Simulation summary

crystal	symmetry	theory	result	observed
NiAu2InBi	P3m1, no. 156	hybrid DFT (HSE06)	calculated band gap 0.0 eV	-
bismuth(III) oxide	R-3m, no. 166	hybrid DFT (HSE06)	calculated least direct gap 2.39 eV	Bi2O3 (β, tetragonal, P-421c): band gap 2.58 eV